Simulation summary

Na3PaS6U2 [C2/m]; r2SCAN meta-GGA; plasma frequency: 1.10 eV; rms Fermi velocity: 1.87 ×10⁵ m/s; resistivity times mean free path: 78.9 ×10⁻¹⁶ Ω m²; lowest plasma frequency: 0.12 eV; highest plasma frequency: 1.35 eV; resistivity times mean free path along best axis: 51.7 ×10⁻¹⁶ Ω m²
HfMo2Si4Zr3 [Amm2], +1% isotropic strain within the (001) plane; rMS-RPBEl; density of states within about 0.2 eV of the Fermi level: 0.359 states/eV per atom
AsLa2S [R-3m]; r2SCAN+rVV10; calculated band gap: 0.00 eV
PSZr [P4/nmm]; r2SCAN meta-GGA; interband ε2 (3 eV): 14; interband ε2 (5 eV): 12